Computed values

When BaCdBiH (P3m1) is calculated with MACE-MPA-0 (machine-learned potential), the GH is 16.63 GPa, the polycrystalline Young's modulus (Hill) is 42.53 GPa, the C11 is 64.52 GPa, the C12 is 24.98 GPa, the C13 is 19.20 GPa and the C33 is 41.20 GPa.
When Ag4Cr (P-1, triclinic) is calculated with PET-OMat-S (machine-learned potential), the GH is 29.00 GPa, the polycrystalline Young's modulus (Hill) is 77.51 GPa, the ω_max(Γ) of the simulation cell is 180.1 cm^-1, the Voigt-Reuss-Hill Poisson ratio ν_VRH is 0.337, the longitudinal wave speed cL in a polycrystal is 3.576 km s⁻¹ and the polycrystalline transverse sound velocity is 1.776 km s⁻¹.
We ran PET-MAD-S 1.6 (machine-learned potential) on Cs2SbTl (P2_1/m, monoclinic) and found that its GH is 5.43 GPa, its polycrystalline Young's modulus (Hill) is 14.02 GPa, its Voigt-Reuss-Hill Poisson ratio ν_VRH is 0.291, its longitudinal wave speed cL in a polycrystal is 1.912 km s⁻¹, its polycrystalline transverse sound velocity is 1.037 km s⁻¹ and its Debye temperature (elastic) is 94.34 K.
When In2Ga4NP4As (P1) is calculated with MACE-MPA-0+D3(BJ) (machine-learned potential), the GH is 35.10 GPa, the polycrystalline Young's modulus (Hill) is 91.53 GPa, the ω_max(Γ) of the simulation cell is 435.0 cm^-1, the energy relative to the composition-weighted average of In6NP4As and Ga6NP4As in their R3 forms is -4.157 meV per atom, the Voigt-Reuss-Hill Poisson ratio ν_VRH is 0.304 and the HV (empirical estimate) is 5.300 GPa.
We ran SOGGA on Cu3V (Pm-3m, cubic) (remark: doubtful) and found that its GH is 53.90 GPa, its polycrystalline Young's modulus (Hill) is 145.2 GPa, its Voigt-Reuss-Hill Poisson ratio ν_VRH is 0.346, its longitudinal wave speed cL in a polycrystal is 5.287 km s⁻¹, its polycrystalline transverse sound velocity is 2.563 km s⁻¹ and its Debye temperature (elastic) is 372.3 K.
When Br2ClHRb4 (P2/m, monoclinic) is calculated with DFT (r2SCAN), the GH is 7.35 GPa, the polycrystalline Young's modulus (Hill) is 18.69 GPa, the Voigt-Reuss-Hill Poisson ratio ν_VRH is 0.272, the longitudinal wave speed cL in a polycrystal is 2.791 km s⁻¹ and the polycrystalline transverse sound velocity is 1.562 km s⁻¹.
We ran PET-OMat-S (machine-learned potential) on Al6Co2NiRh3 (Pm, monoclinic) and found that its GH is 73.35 GPa, its polycrystalline Young's modulus (Hill) is 193.3 GPa, its Voigt-Reuss-Hill Poisson ratio ν_VRH is 0.317, its longitudinal wave speed cL in a polycrystal is 6.237 km s⁻¹, its polycrystalline transverse sound velocity is 3.225 km s⁻¹ and its Debye temperature (elastic) is 460.7 K.
We ran MACE-MPA-0 (machine-learned potential) on AlAuIn2O6 (P-1, triclinic) and found that its GH is 62.79 GPa, its polycrystalline Young's modulus (Hill) is 165.3 GPa, its Voigt-Reuss-Hill Poisson ratio ν_VRH is 0.316, its longitudinal wave speed cL in a polycrystal is 5.471 km s⁻¹, its polycrystalline transverse sound velocity is 2.837 km s⁻¹ and its Debye temperature (elastic) is 416.4 K.
When InAs (Pa-3) is calculated with DFT (r2SCAN), the GH is 31.25 GPa, the polycrystalline Young's modulus (Hill) is 79.02 GPa, the C11 is 97.22 GPa, the C12 is 35.15 GPa, the C44 is 31.40 GPa and the Voigt-Reuss-Hill Poisson ratio ν_VRH is 0.264. In experiments on InAs (F-43m), the Young's modulus is 76 GPa (polycrystal) and the Poisson's ratio is 0.3. In experiments on InAs (zincblende, F-43m), the shear modulus is 31.4 GPa (isotropic polycrystal average).
We ran SevenNet-0 (machine-learned potential) on Al6CuNiTi4 (P-3m1, trigonal) and found that its GH is 53.77 GPa, its polycrystalline Young's modulus (Hill) is 142.0 GPa, its ω_max(Γ) of the simulation cell is 482.1 cm^-1, its energy relative to the composition-weighted average of Ti2NiAl3 and Ti2CuAl3 in their P63/mmc forms is -2.183 meV per atom, its Voigt-Reuss-Hill Poisson ratio ν_VRH is 0.321 and its longitudinal wave speed cL in a polycrystal is 6.843 km s⁻¹.
When Sc2AlN3 (P2/m) is calculated with PET-OMAD-S (machine-learned potential), the GH is 162.0 GPa, the polycrystalline Young's modulus (Hill) is 387.8 GPa, the Voigt-Reuss-Hill Poisson ratio ν_VRH is 0.197, the longitudinal wave speed cL in a polycrystal is 10.02 km s⁻¹, the polycrystalline transverse sound velocity is 6.159 km s⁻¹ and the Debye temperature (elastic) is 930.1 K.
We ran PET-OMat-S (machine-learned potential) on Nb3CrAl2B2 (P3m1) and found that its GH is 94.13 GPa, its polycrystalline Young's modulus (Hill) is 232.3 GPa, its C11 is 246.3 GPa, its C12 is 85.02 GPa, its C13 is 101.0 GPa and its C33 is 245.2 GPa.
We ran MACE-MPA-0 (machine-learned potential) on NbRu3Ti2 (P4/mmm, tetragonal) and found that its GH is 72.98 GPa, its polycrystalline Young's modulus (Hill) is 196.9 GPa, its C11 is 366.3 GPa, its C12 is 130.5 GPa, its C13 is 162.9 GPa and its C33 is 312.8 GPa.
When As4In4SeZn (R3m, rhombohedral) is calculated with DFT (PBEsol), the GH is 25.65 GPa, the polycrystalline Young's modulus (Hill) is 66.72 GPa, the C11 is 95.49 GPa, the C12 is 39.64 GPa, the C13 is 32.53 GPa and the C33 is 102.2 GPa.
When NbS (niobium monosulfide) (P-6m2, hexagonal) is calculated with PET-OMAD-S (machine-learned potential), the GH is 77.42 GPa, the polycrystalline Young's modulus (Hill) is 201.8 GPa, the C11 is 231.7 GPa, the C12 is 122.8 GPa, the C13 is 137.3 GPa and the C33 is 301.2 GPa.
When AlGaIn2N4 (I-4, tetragonal) is calculated with DFT (r2SCAN), the GH is 84.05 GPa, the polycrystalline Young's modulus (Hill) is 216.4 GPa, the C11 is 239.1 GPa, the C12 is 136.7 GPa and the C13 is 138.8 GPa.
We ran PET-OMAD-S (machine-learned potential) on MgCdSTe (R3m) and found that its GH is 14.04 GPa, its polycrystalline Young's modulus (Hill) is 38.13 GPa, its C11 is 70.23 GPa, its C12 is 35.75 GPa, its C13 is 29.42 GPa and its C33 is 73.20 GPa.
When InAl3P2Sb2 (P3m1) is calculated with PET-OMat-S (machine-learned potential), the GH is 30.42 GPa, the polycrystalline Young's modulus (Hill) is 77.29 GPa, the C11 is 98.97 GPa, the C12 is 39.75 GPa, the C13 is 27.26 GPa and the C33 is 119.3 GPa.
We ran MACE-MPA-0 (machine-learned potential) on Ga2MgPt4Zr (Amm2, orthorhombic) and found that its GH is 40.74 GPa, its polycrystalline Young's modulus (Hill) is 111.5 GPa, its Voigt-Reuss-Hill Poisson ratio ν_VRH is 0.369, its longitudinal wave speed cL in a polycrystal is 3.923 km s⁻¹, its polycrystalline transverse sound velocity is 1.790 km s⁻¹ and its Debye temperature (elastic) is 234.1 K.
When BeS2Zn (Pmn2_1, orthorhombic) is calculated with SevenNet-l3i5+D3(BJ) (machine-learned potential), the GH is 39.65 GPa, the polycrystalline Young's modulus (Hill) is 103.0 GPa, the ω_max(Γ) of the simulation cell is 576.4 cm^-1, the Voigt-Reuss-Hill Poisson ratio ν_VRH is 0.298, the longitudinal wave speed cL in a polycrystal is 6.290 km s⁻¹ and the polycrystalline transverse sound velocity is 3.371 km s⁻¹.
We ran PET-OMAD-S (machine-learned potential) on Sn2SiSeS3 (Cm) and found that its GH is 11.93 GPa, its polycrystalline Young's modulus (Hill) is 30.32 GPa, its ω_max(Γ) of the simulation cell is 539.3 cm^-1, its Voigt-Reuss-Hill Poisson ratio ν_VRH is 0.271, its longitudinal wave speed cL in a polycrystal is 3.086 km s⁻¹ and its polycrystalline transverse sound velocity is 1.730 km s⁻¹.
When CoHf5Ru4 (P4/mmm, tetragonal) is calculated with PET-OMat-S (machine-learned potential), the GH is 87.25 GPa, the polycrystalline Young's modulus (Hill) is 226.0 GPa, the C11 is 349.5 GPa, the C12 is 104.9 GPa, the C13 is 108.2 GPa and the C33 is 313.2 GPa.
We ran PET-MAD-S 1.6 (machine-learned potential) on B2S4Sr (I4/m, tetragonal) and found that its GH is 14.44 GPa, its polycrystalline Young's modulus (Hill) is 38.02 GPa, its relative energy vs. the R-3 polymorph is 16.82 meV per atom and its Voigt-Reuss-Hill Poisson ratio ν_VRH is 0.316.
When NbSe10V3 (P1, triclinic) is calculated with PET-OMat-S (machine-learned potential), the GH is 24.40 GPa, the polycrystalline Young's modulus (Hill) is 63.64 GPa, the ω_max(Γ) of the simulation cell is 275.7 cm^-1, the energy relative to the composition-weighted average of Nb2Se5 and V2Se5 in their C2/c forms is 11.95 meV per atom, the Voigt-Reuss-Hill Poisson ratio ν_VRH is 0.304 and the longitudinal wave speed cL in a polycrystal is 3.965 km s⁻¹.